Simulation summary

DFT-r2SCAN gives Ti3NbAl2N2 (space group P3m1) a unit cell volume of 106.5 Å³ and a number of formula units Z of 1.

DFT-PBEsol predicts that ordered Si0.5Ge2.5N4 (space group Cc) has a conventional cell volume of 677.2 Å³, a number of atoms in the cell of 56 and a volume per atom of 12.09 Å³.

PET-OMat-S (machine-learned potential) predicts that Cd3Sc3P3SeS2 (space group Cm) has a unit cell volume of 639.3 Å³, a number of atoms in the cell of 24 and a volume per atom of 26.64 Å³.

vdW-DF2 predicts that cubic CdS (space group F-43m) has a conventional cell volume (Z = 4) of 223.4 Å³.